According to r2SCAN+D3(BJ), GaIn3Te4 (space group No. 156) has an energy of formation of -0.43 eV/atom. According to r2SCAN+rVV10 with HSE06 band edges, the P4/mmm NbIr (100)/Cc Cu2GeSe3 (010) contact (remark: this method failed a lab check: a barrier's change between two metals on one substrate) has an electron barrier of 0.114 eV and a hole barrier of 0.370 eV. At the hybrid DFT (HSE06) level, BaPuB2O6 (space group No. 148) shows a calculated band gap of 2.90 eV. At the r2SCAN with HSE06 band edges level, a nitrogen-on-oxygen substitution in anorthite (CAS2) (space group No. 2) (site 2i at 0.01 0.07 0.33) shows a unpaired electrons (charge +3) of 0.00, a unpaired electrons (charge +1) of 0.00, a unpaired electrons (charge 0) of 1 and a unpaired electrons (charge -1) of 0.00.